| Compound | Space group | Functional | Result |
|---|---|---|---|
| rutile-type ruthenia | - | BLYP | unit cell volume 66.06 Å³; number of formula units Z 2 |
| CsNaPd4As4 | Amm2 | r²SCAN | unit cell volume 473.2 Å³; number of formula units Z 2 |
| Ta2W2As | I4/mmm | r²SCAN | unit cell volume 164.9 Å³; number of atoms in the cell 10 |
| Ir2SnSb | Pmc2_1 | r²SCAN | volume of the unit cell 152.3 Å³; number of atoms in the cell 8 |
| ZrPd2Al | P6_3/mmc | GGA-PBEsol | unit cell volume (Z = 2) 134.1 Å³; volume per atom 16.76 Å³ |
| stannite Cu2CdSiTe4 | I-42m | PET-OMAD-S+D3(BJ) (machine-learned potential) | cell volume 423.2 Å³; number of formula units Z 2 |
| RbCrSn3O8 | Cm | PBE+U | unit cell volume (26 atoms) 360.4 Å³ |
| Pt2BiN3 | P2_1 | r²SCAN | unit cell volume 185.8 Å³; number of atoms in the cell 12; volume per atom 15.48 Å³ |
| Ge2Bi2Te5 | R3m | r2SCAN+rVV10 | volume of the unit cell (hexagonal axes) 854.9 Å³; number of formula units Z 3 |
| NbPtAl | Pnma | r²SCAN | conventional cell volume 190.7 Å³; number of formula units Z 4 |
| MgNbC2 | P4/mmm | GGA-PBEsol | cell volume 44.45 Å³; number of atoms in the cell 4 |
| Ba2CaAl | P4mm | PBEsol+D3(BJ) | unit cell volume 150.1 Å³; number of atoms in the cell 4; volume per atom 37.52 Å³ |
| beta-NiZn | Pm-3m | r²SCAN | unit cell volume (Z = 1) 23.24 Å³ |
| VOTe | Cmmm | GGA-PBE | cell volume V 201.3 Å³; number of formula units Z 4 |
| ScSbGa2O6 | Pcc2 | MACE-MPA-0+D3(BJ) (machine-learned potential) | volume of the unit cell (20 atoms) 254.7 Å³ |
| α-cristobalite silicon(IV) oxide | - | DFT-LDA | unit-cell volume (Z = 4) 143.4 Å³ |
| V5Sn | Cmmm | r2SCAN+D3(BJ) | unit cell volume 170.1 Å³; number of atoms in the cell 12 |
| GeSi5 | P3m1 | GGA-PBE | volume of the unit cell 126.1 Å³; number of atoms in the cell 6 |
| CaAlLaAg | P4mm | GGA-PBEsol | volume of the conventional unit cell (Z = 1) 101.4 Å³ |
| NiRhZn2 | Fm-3m | r²SCAN | unit-cell volume (16 atoms) 199.8 Å³ |
| RuPd2NiGe2 | P-4m2 | vdW-DF3-opt1 | volume of the conventional unit cell (6 atoms) 85.55 Å³ |
| Ag10PtAu | Fmmm | EAM (force field) | volume of the conventional unit cell 798.7 Å³; number of atoms in the cell 48; volume per atom 16.64 Å³ |
| La2GaAl5 | Amm2 | GGA-PBEsol | unit cell volume 344.2 Å³; number of formula units Z 2; volume per atom 21.51 Å³ |
| AgAl8 | I4/mmm | r²SCAN | volume of the conventional unit cell 290.2 Å³; number of formula units Z 2 |